DFT results

SnAgIn2 (space group P4/mmm, no. 123)
functional: PET-OMat-S (machine-learned potential)
unit cell volume: 99.37 Å³
number of formula units Z: 1
volume per atom: 24.84 Å³

cesium tetrachlorocuprate (space group Pnma, no. 62)
functional: r2SCAN+D3
unit cell volume (Z = 4): 898.0 Å³
volume per atom: 32.07 Å³

Sc9AlIn2N12 (space group C2/m)
functional: DFT-PBEsol
conventional cell volume: 537.6 Å³
number of atoms in the cell: 48

C18H7F5 (space group C2/c, no. 15)
functional: r2SCAN+rVV10
unit cell volume (Z = 4): 1354 Å³

ordered Mg0.5Cd0.5Al2O4 (space group F-43m, no. 216)
functional: SevenNet-0 (machine-learned potential)
volume of the conventional unit cell (56 atoms): 577.4 Å³

Na2ZnGe2Se6 (space group I4/mcm)
functional: DFT-r2SCAN
unit cell volume (44 atoms): 1164 Å³
volume per atom: 26.45 Å³

Au3Tm (space group I4/mmm, no. 139)
functional: DFT (LDA)
unit cell volume: 144.7 Å³
number of formula units Z: 2

IrCu3O5 (space group P-1, no. 2)
functional: DFT-r2SCAN
volume of the unit cell: 384.5 Å³
number of atoms in the cell: 36

AuPd2Ca6 (space group Immm, no. 71)
functional: DFT-r2SCAN
volume of the conventional unit cell: 1023 Å³
number of formula units Z: 4
volume per atom: 28.42 Å³

InCu2YO4 (space group P-3m1, no. 164)
functional: DFT-r2SCAN
cell volume (Z = 1): 116.2 Å³

Ga5MoSc2 (space group I4mm, no. 107)
functional: PET-OMat-S (machine-learned potential)
cell volume V (Z = 2): 273.3 Å³
volume per atom: 17.08 Å³

tin niobate (space group P3, no. 143)
functional: DFT-r2SCAN
unit cell volume: 126.6 Å³
number of atoms in the cell: 9

TaTiB4 (space group I-4m2, no. 119)
functional: DFT-r2SCAN
unit cell volume (Z = 2): 105.4 Å³

Zn5Co4 (space group I4/mmm, no. 139)
functional: DFT-r2SCAN
unit cell volume (18 atoms): 223.4 Å³
volume per atom: 12.41 Å³

ordered Cd0.5Zn0.5Se (space group Pmc21, no. 26)
functional: PET-MAD-S 1.6 (machine-learned potential)
volume of the unit cell: 205.1 Å³
number of atoms in the cell: 8
volume per atom: 25.64 Å³

NiAs-type CuSn
functional: HSEsol
unit cell volume: 72.73 Å³
number of formula units Z: 2
volume per atom: 18.18 Å³

ordered Hf0.5Zr0.5O2 (space group P21/m, no. 11)
functional: DFT-PBE
cell volume: 136.6 Å³
number of atoms in the cell: 12

CdMgAsCl (space group P3m1, no. 156)
functional: DFT-PBEsol
unit cell volume: 110.5 Å³
number of formula units Z: 1

L12 trinickel silicide
functional: DFT-PBEsol
unit-cell volume (Z = 1): 41.46 Å³

FeCr2CSn (space group P4/mmm, no. 123)
functional: DFT-PBE
volume of the conventional unit cell (5 atoms): 60.93 Å³

lead dioxide (space group P42/nmc, no. 137)
functional: optB86b-vdW
unit cell volume (Z = 2): 80.10 Å³

NbV2In (space group P4/mmm)
functional: r2SCAN+rVV10
unit cell volume: 65.35 Å³
number of atoms in the cell: 4
volume per atom: 16.34 Å³

ScHfZr3 (space group Cm)
functional: DFT-r2SCAN
volume of the conventional unit cell (10 atoms): 232.2 Å³
volume per atom: 23.22 Å³

K2PbC2O6 (space group R-3m, no. 166)
functional: DFT-r2SCAN
unit cell volume (hexagonal axes): 499.3 Å³
number of formula units Z: 3

ScPd2Zn (space group P4/mmm)
functional: DFT (LDA)
unit cell volume: 59.42 Å³
number of atoms in the cell: 4
volume per atom: 14.86 Å³

Al5Mg3BiTe9 (space group P1, no. 1)
functional: r2SCAN+rVV10
conventional cell volume: 582.1 Å³
number of atoms in the cell: 18

CuPd2Sc3 (space group P4/mmm, no. 123)
functional: DFT-PBEsol
unit cell volume: 102.9 Å³
number of formula units Z: 1
volume per atom: 17.14 Å³

Pd3CdK4O8 (space group C2/m, no. 12)
functional: DFT-r2SCAN
unit cell volume (Z = 2): 447.4 Å³
volume per atom: 13.98 Å³

TaMo3S8 (space group P-6m2, no. 187)
functional: PBE+D3(BJ)
cell volume V: 211.5 Å³
number of formula units Z: 1

AuNa4IBrCl (space group P2/m, no. 10)
functional: DFT-r2SCAN
unit cell volume: 216.7 Å³
number of atoms in the cell: 8

B2 ZnCu
functional: r2SCAN+rVV10
volume of the unit cell: 24.54 Å³
number of formula units Z: 1

InNi3Co2 (space group Cm, no. 8)
functional: DFT-r2SCAN
cell volume V: 1654 Å³
number of atoms in the cell: 132